Computed values

Crystal; Symmetry; Case; Method; Remark; Result
rock-salt TiN; Fm-3m; -; SevenNet-l3i5 (machine-learned potential); without LO-TO splitting; highest-frequency Γ mode without LO–TO splitting 486 cm-1
K3IrO2; P4_2/mnm, tetragonal; -; r²SCAN; -; "mass per unit volume 4.18 g/cm³; formation energy with respect to competing phases 46 meV per atom; cohesive energy E_c 3.62 eV/atom"
Rb10CdBr12F48; P422, tetragonal; -; HSE; -; calculated min. direct gap 4.73 eV
NaLi2As; P63/mmc; -; HSE; -; calculated band gap 1.84 eV
SnF3; R-3; -; r²SCAN+rVV10; -; "mean refractive index change per unit pressure 22.41 10⁻³ per GPa; maximum M_2 (longitudinal acoustic mode) 24.12 10⁻¹⁵ s³/kg; Brillouin figure (n⁷p²/ρv)_max 196 10⁻⁹ m² s/kg"
4H-SiC:Al ([Al] = 10^18.3 cm⁻³, growth temperature 1700 °C, anion share 1); -; -; HSE06 with charged-cell correction; -; acceptor level measured from the valence-band edge 0.213 eV
YCu4Cd; F-43m; -; r²SCAN; -; net magnetic moment μ 0.00 μB per atom
alpha-GeSe; Pnma; sheet, 3 layers; DFT-LDA; doubtful; cleaving energy 0.40 J m⁻²